- YMoO3 (Pnma): r2SCAN+U Debye mean of the sound speeds 3.75 km/s, highest sound speed in any direction 7.56 km/s, lowest sound speed in any direction 2.79 km/s, acoustic impedance of a polycrystal 41.9 MRayl, least lattice thermal conductivity at 300 K by Cahill's model 1.15 W/(m K)